| crystal | symmetry | case | theory | remark | result |
|---|---|---|---|---|---|
| La₆CoTl₂ | Amm2 | - | r2SCAN+rVV10 | - | largest atomic magnetic moment 1.31 μ_B; volume magnetization μ0M 0.00 T; absolute DOS spin polarization at EF 0.00 %; ferromagnetic stabilization energy relative to the lowest competing magnetic order -44 meV per magnetic atom |
| CoMn₂SiO₄ | Cm | calculated at 300 K | r2SCAN+U | - | median mean free path Λ of thermal energy carriers 17 nm; median speed of heat-carrying phonons 2.8 km s⁻¹; median lifetime of the phonons responsible for heat conduction 5.6 ps |
| ScFeSiSe | C2/m | periodic 2/2 multilayer | r²SCAN | - | ΔHf -0.73 eV/atom |
| Ca₂ZrTiGe₂O₁₀ | P1̄ | n-type carriers | r2SCAN+SOC | - | S (300 K, doping 1e+18 cm⁻³) -708 uV/K; S (300 K, doping 1e+19 cm⁻³) -510 uV/K; S (300 K, doping 1e+20 cm⁻³) -314 uV/K; S (300 K, doping 1e+21 cm⁻³) -126 uV/K |
| Hf2RhIrAs2 | Pm | Hf vacancy, site 1a at 0 0 0 | r2SCAN with HSE06 band edges | - | charge-state transition level (+/0) referenced to the VBM 0.33 eV; charge-state transition level (+/0) under the CBM 0.23 eV; charge-state transition level (0/-) referenced to the VBM 0.47 eV; charge-state transition level (0/-) under the CBM 0.10 eV |
| La₂Pu₂O₇ | Fd3̄m | - | r²SCAN | - | dNN(Pu–O) 2.22 angstrom; dNN(La–O) 2.41 angstrom |
| I4₁md NbP(103)/R3̄m Sb(0001) | - | - | r2SCAN+rVV10 | - | work of separation W_sep 0.86 J/m²; shortest distance across the interface 2.67 angstrom; contact potential across the interface 0.75 eV |
| 3R-MoTe₂ | R3m | Moᵢ defect | DD-RSH-CAM | further charges may be stable | charge-state transition level (2+/+) referenced to the VBM 0.28 eV; charge-state transition level (2+/+) under the CBM 0.90 eV |